Task: estimate the r2SCAN+rVV10 result for ScSeBr (Pmmn).
Answer: energy above the convex hull 2 meV atom⁻¹, cohesion energy 4.76 eV per atom and ρ_calc 4.23 g cm⁻³

Task: estimate the r2SCAN meta-GGA result for Ag2Ca6Sr (C2/m).
Answer: energy above the convex hull 17 meV atom⁻¹, cohesion energy 2.37 eV per atom and ρ_calc 2.74 g cm⁻³

Q: What does r2SCAN+rVV10 give for Y2CaSe4 (Pnma)?
A: The energy above the convex hull is 0.0 meV atom⁻¹, the cohesion energy is 5.34 eV per atom and the ρ_calc is 4.77 g cm⁻³.
Experiment gives Y2CaSe4 (Yb3Se4 type) a density of 4.47 g/cm³ (X-ray).

Q: What does r2SCAN meta-GGA give for cubic struvite analogue CsMgAsO4·6H2O?
A: The energy above the convex hull is 0.0 meV atom⁻¹, the cohesion energy is 3.84 eV per atom and the ρ_calc is 2.55 g cm⁻³.
In experiments on it, the density is 2.54 g/cm³ (291.35 K).

Q: What does r2SCAN meta-GGA give for Rh5Sr6O15 (R32)?
A: The energy above the convex hull is 0.0 meV atom⁻¹, the cohesion energy is 5.09 eV per atom and the ρ_calc is 6.03 g cm⁻³.

Task: estimate the r2SCAN meta-GGA result for melilite-type Be2Dy2GeO7 (remark: 4f levels left out).
Answer: energy above the convex hull 0.0 meV atom⁻¹ and ρ_calc 6.73 g cm⁻³

Q: What does r2SCAN meta-GGA give for W2NaK3O8 (C2/c)?
A: The energy above the convex hull is 4 meV atom⁻¹, the cohesion energy is 5.38 eV per atom, the ρ_calc is 4.42 g cm⁻³ and the formation enthalpy with spin-orbit coupling is -2.353 eV per atom.

Task: estimate the r2SCAN+U result for CeNaP4O12 (P21/c).
Answer: energy above the convex hull 0.0 meV atom⁻¹ and ρ_calc 3.32 g cm⁻³

Task: estimate the r2SCAN meta-GGA result for CuTa2O6 (Imm2).
Answer: energy above the convex hull 69 meV atom⁻¹, cohesion energy 6.60 eV per atom, ρ_calc 7.97 g cm⁻³ and formation enthalpy with spin-orbit coupling -2.502 eV per atom

Q: What does r2SCAN meta-GGA give for NbFeNaS3 (P21/m)?
A: The energy above the convex hull is 29 meV atom⁻¹, the cohesion energy is 4.62 eV per atom and the ρ_calc is 3.99 g cm⁻³.

Task: estimate the r2SCAN+U result for Mo2LiNa3O6 (P-1).
Answer: energy above the convex hull 6 meV atom⁻¹ and ρ_calc 4.55 g cm⁻³

Q: What does r2SCAN+rVV10 give for C12H14Cl8N2Sb2 (P-1)?
A: The energy above the convex hull is 141 meV atom⁻¹, the cohesion energy is 4.33 eV per atom, the ρ_calc is 2.19 g cm⁻³ and the formation enthalpy with spin-orbit coupling is -0.362 eV per atom.

Task: estimate the r2SCAN+rVV10 result for RbAgTiBr6 (P312).
Answer: energy above the convex hull 77 meV atom⁻¹, cohesion energy 3.22 eV per atom and ρ_calc 3.93 g cm⁻³

Task: estimate the r2SCAN meta-GGA result for Lu3NbO7 (P-1).
Answer: energy above the convex hull 27 meV atom⁻¹, cohesion energy 7.17 eV per atom and ρ_calc 8.69 g cm⁻³

Task: estimate the r2SCAN meta-GGA result for Pb2Ac2O7 (Fd-3m).
Answer: energy above the convex hull 0.0 meV atom⁻¹, cohesion energy 5.27 eV per atom, ρ_calc 9.22 g cm⁻³ and formation enthalpy with spin-orbit coupling -2.259 eV per atom

Q: What does r2SCAN meta-GGA give for CdTh(AsO4)2 (I-4m2)?
A: The energy above the convex hull is 6 meV atom⁻¹, the cohesion energy is 5.08 eV per atom, the ρ_calc is 6.23 g cm⁻³ and the formation enthalpy with spin-orbit coupling is -2.127 eV per atom.
Experimentally, Cd0.5Th0.5AsO4 (alloy, zircon, I41/amd) has a density of 6.29 g/cm³ (directly measured density).

Task: estimate the r2SCAN meta-GGA result for FrClO4 (Pnma).
Answer: energy above the convex hull 20 meV atom⁻¹, ρ_calc 4.35 g cm⁻³ and formation enthalpy with spin-orbit coupling -0.722 eV per atom

Task: estimate the r2SCAN meta-GGA result for Li4PtSiO6 (C2).
Answer: energy above the convex hull 38 meV atom⁻¹, cohesion energy 4.88 eV per atom, ρ_calc 5.70 g cm⁻³ and formation enthalpy with spin-orbit coupling -2.083 eV per atom

Task: estimate the r2SCAN+rVV10 result for Pb2O2HI (C2/m).
Answer: energy above the convex hull 116 meV atom⁻¹, cohesion energy 3.64 eV per atom, ρ_calc 6.38 g cm⁻³ and formation enthalpy with spin-orbit coupling -0.935 eV per atom

Q: What does r2SCAN+rVV10 give for C18H32CuN2O8P2 (P-1)?
A: The energy above the convex hull is 127 meV atom⁻¹, the cohesion energy is 4.55 eV per atom and the ρ_calc is 1.61 g cm⁻³.

Q: What does r2SCAN+rVV10 give for Ba3BiN (Pm-3m)?
A: The energy above the convex hull is 62 meV atom⁻¹, the cohesion energy is 3.83 eV per atom, the ρ_calc is 6.30 g cm⁻³ and the formation enthalpy with spin-orbit coupling is -1.014 eV per atom.

Q: What does r2SCAN+rVV10 give for TlYIn2Br6 (R3)?
A: The energy above the convex hull is 60 meV atom⁻¹, the cohesion energy is 3.39 eV per atom, the ρ_calc is 4.75 g cm⁻³ and the formation enthalpy with spin-orbit coupling is -1.281 eV per atom.

Task: estimate the r2SCAN+rVV10 result for barium triselenide (P21212).
Answer: energy above the convex hull 53 meV atom⁻¹, cohesion energy 3.80 eV per atom and ρ_calc 5.16 g cm⁻³
In the lab, BaSe3 (BaS3 type, P-421m) shows a density of 5.52 g/cm³ (X-ray powder diffraction).

Task: estimate the r2SCAN meta-GGA result for TcLi5N4 (Pmmn).
Answer: energy above the convex hull 0.0 meV atom⁻¹, cohesion energy 4.03 eV per atom and ρ_calc 2.95 g cm⁻³

Task: estimate the r2SCAN meta-GGA result for CsRhMo2O8 (C2/m).
Answer: energy above the convex hull 0.0 meV atom⁻¹, cohesion energy 5.27 eV per atom and ρ_calc 4.18 g cm⁻³

Q: What does r2SCAN+rVV10 give for Ca3K2I8 (C2/m)?
A: The energy above the convex hull is 30 meV atom⁻¹, the cohesion energy is 3.33 eV per atom, the ρ_calc is 3.50 g cm⁻³ and the formation enthalpy with spin-orbit coupling is -1.762 eV per atom.

Q: What does r2SCAN meta-GGA give for MgB7 (Imma)?
A: The energy above the convex hull is 0.0 meV atom⁻¹, the cohesion energy is 5.79 eV per atom and the ρ_calc is 2.64 g cm⁻³.
Experiment gives it a density of 2.59 g/cm³ (MgAlB14 type, powder).

Task: estimate the r2SCAN meta-GGA result for Ta2UO8 (C2/m).
Answer: energy above the convex hull 28 meV atom⁻¹, cohesion energy 7.13 eV per atom, ρ_calc 8.99 g cm⁻³ and formation enthalpy with spin-orbit coupling -3.130 eV per atom

Task: estimate the r2SCAN+rVV10 result for AgCs2ICl6 (I4/mmm).
Answer: energy above the convex hull 59 meV atom⁻¹, cohesion energy 2.66 eV per atom, ρ_calc 3.64 g cm⁻³ and formation enthalpy with spin-orbit coupling -1.261 eV per atom

Task: estimate the r2SCAN+rVV10 result for RaCuCmS3 (Cmcm).
Answer: energy above the convex hull 0.0 meV atom⁻¹, cohesion energy 5.09 eV per atom, ρ_calc 7.21 g cm⁻³, net magnetic moment 0.00 μB per formula unit and formation enthalpy with spin-orbit coupling -1.879 eV per atom

Task: estimate the r2SCAN+rVV10 result for SnRb2Te2Se (P-1).
Answer: energy above the convex hull 15 meV atom⁻¹, cohesion energy 3.04 eV per atom, ρ_calc 4.24 g cm⁻³ and formation enthalpy with spin-orbit coupling -0.903 eV per atom

Task: estimate the r2SCAN+rVV10 result for Bi2ZnCaCs2 (Ibam).
Answer: energy above the convex hull 28 meV atom⁻¹, cohesion energy 2.38 eV per atom, ρ_calc 5.57 g cm⁻³ and formation enthalpy with spin-orbit coupling -0.611 eV per atom